Within r2SCAN meta-GGA, YTiSn [P4/nmm, tetragonal] is found to have a lowest ω_opt(Γ) (< 0 if imaginary) of 85.57 cm⁻¹.

Ru2RhAg [P3m1] was studied in GGA-PBEsol, where its lowest ω_opt(Γ) (< 0 if imaginary) equals 64.27 cm⁻¹, its phonon-induced electrical resistivity parallel to the basal plane at 300 K equals 13.16 μΩ cm, its phonon-limited electrical resistivity ρ_c at 300 K equals 27.30 μΩ cm, its electron-phonon coupling constant λ equals 0.630 and its mean free path of electrons at 300 K equals 4.921 nm.